Within r2SCAN+rVV10, PbNaF3 (Cmcm, #63) is found to have a magnetic moment of 0.00 μB per formula unit.

Within r2SCAN+U, NiZnMg30O32 (P4/mmm, #123) is found to have a magnetic moment of 2.00 μB per formula unit.

Within r2SCAN+rVV10, AlTlAs2O6 (P312, #149) is found to have a magnetic moment of 0.00 μB per formula unit.

BiMgSb2 (P4/mmm, #123) was studied in r2SCAN+rVV10, where its magnetic moment equals 0.00 μB per formula unit.

Within r²SCAN, PdNiSi2 (Pmc2_1, #26) is found to have a magnetic moment of 0.00 μB per formula unit.

CaNdCo3 (Cmc21) was studied in r²SCAN (remark: 4f moments left out), where its magnetic moment equals 0.00 μB per formula unit.

Within r2SCAN+rVV10, Nb7Ag3O19 (P6_3/m, #176) is found to have a magnetic moment of 0.00 μB per formula unit.

Ba2CdUS5 (Cmc21) was studied in r2SCAN+rVV10, where its magnetic moment equals 2.00 μB per formula unit.

FeZr2 (Cmcm, #63) was studied in PBEsol, where its magnetic moment equals 0.10 μB per formula unit.

Within PBE, Ni2Sr3As4 (C2/c, #15) is found to have a magnetic moment of 0.00 μB per formula unit.

Within r2SCAN+rVV10, AlYI6 (P-1, #2) is found to have a magnetic moment of 0.00 μB per formula unit.

Within HSE06, Ga2CoIr2FeMn2 (P-4m2, #115) (remark: another spin order may be lower) is found to have a magnetic moment of 12.41 μB per formula unit.

Within PBE, Bi4Au3Nd3 (I-43d, #220) (remark: 4f moments left out) is found to have a magnetic moment of 0.00 μB per formula unit.

Within r2SCAN+rVV10, AlLa3C (Pm-3m, #221) is found to have a magnetic moment of 0.00 μB per formula unit.

AlY3O6 (R-3, #148) was studied in r2SCANh, where its magnetic moment equals 0.00 μB per formula unit.

Within WC, double perovskite MoFePb2O6 is found to have a magnetic moment of 4.0 μB per formula unit.